{"compound": "Ba4NiRe2O12", "space_group": "R3m", "method": "DFT-r2SCAN", "volume of the unit cell (hexagonal axes, Z = 3) [Å³]": 808.3}
{"compound": "BaCaNb2O6", "space_group": "P4/mmm", "method": "DFT-r2SCAN", "cell volume [Å³]": 132.6, "number of formula units Z": 1}
{"compound": "Na2BaS2", "space_group": "I4/mmm", "method": "BEEF-vdW", "volume of the unit cell [Å³]": 255.0, "number of atoms in the cell": 10}
{"compound": "Rb4GeSiO6", "space_group": "Cm", "method": "DFT-r2SCAN", "unit cell volume [Å³]": 451.9, "number of formula units Z": 2}
{"compound": "Na2Ti3O6", "space_group": "C2/m", "method": "DFT-r2SCAN", "volume of the unit cell [Å³]": 252.3, "number of atoms in the cell": 22, "volume per atom [Å³]": 11.47}
{"compound": "Ga7As2P2Sb3", "space_group": "P1", "method": "DFT-PBE", "unit cell volume (14 atoms) [Å³]": 353.5}
{"compound": "Ta2NbSi6", "space_group": "C222", "method": "PET-OMAD-S (machine-learned potential)", "volume of the conventional unit cell (18 atoms) [Å³]": 258.1}
{"compound": "NaZn(SO4)F", "space_group": "C2/c", "method": "r²SCAN+U", "volume of the unit cell [Å³]": 369.9, "number of atoms in the cell": 32}
{"compound": "Ag2In2SeS3", "space_group": "C2", "method": "r²SCAN+rVV10", "cell volume (16 atoms) [Å³]": 400.2}
{"compound": "LaCu2", "space_group": "P6/mmm", "method": "PET-OMat (a learned potential that was trained on PBE), at its own relaxed structure and not DFT's", "unit-cell volume (3 atoms) [Å³]": 62.13, "volume per atom [Å³]": 20.71}
{"compound": "YTi2Fe9", "space_group": "P4/mbm", "method": "DFT-r2SCAN", "unit-cell volume (Z = 2) [Å³]": 336.5}
{"compound": "AgPS", "space_group": "Pnma", "method": "DFT-r2SCAN", "cell volume (12 atoms) [Å³]": 249.6}
{"compound": "Nb3VMo4", "space_group": "P4/mmm", "method": "DFT-PBEsol", "unit cell volume [Å³]": 126.0, "number of formula units Z": 1}
{"compound": "cubic perovskite RbZnF3", "space_group": "Pm-3m", "method": "r²SCAN+D3(BJ)", "unit cell volume (Z = 1) [Å³]": 68.53, "volume per atom [Å³]": 13.71}
{"compound": "Sn2GeSiO8", "space_group": "C2/m", "method": "RPBE", "cell volume V [Å³]": 262.1, "number of formula units Z": 2}
{"compound": "α-ZrNCl", "space_group": "Pmmn", "method": "rVV10", "volume of the unit cell (Z = 2) [Å³]": 119.3}
{"compound": "TmPt2", "space_group": "Fd-3m", "method": "vdW-DF-cx", "unit cell volume (Z = 8) [Å³]": 431.5, "volume per atom [Å³]": 17.98}
{"compound": "Li6CTe", "space_group": "P-6m2", "method": "SCAN", "cell volume [Å³]": 123.3, "number of atoms in the cell": 8}
{"compound": "HfZrSn2As2", "space_group": "P4mm", "method": "DFT-PBEsol", "unit cell volume [Å³]": 125.9, "number of atoms in the cell": 6}
{"compound": "SnAgSb", "space_group": "P4/nmm", "method": "DFT-HSE06", "cell volume V (Z = 2) [Å³]": 152.1}
{"compound": "AgIn2AsSe2", "space_group": "I-4m2", "method": "HSE06+D3", "conventional cell volume (Z = 2) [Å³]": 325.0, "volume per atom [Å³]": 27.08}
{"compound": "Ta3Al", "space_group": "Cmcm", "method": "DFT-r2SCAN", "unit cell volume [Å³]": 277.4, "number of formula units Z": 4, "volume per atom [Å³]": 17.33}
{"compound": "NbV3O8", "space_group": "P2/m", "method": "MACE-MPA-0 (machine-learned potential)", "volume of the unit cell (12 atoms) [Å³]": 132.2}
{"compound": "InGaAl2Sb4", "space_group": "R3m", "method": "DFT-PBEsol", "volume of the conventional unit cell (hexagonal axes, 24 atoms) [Å³]": 727.6}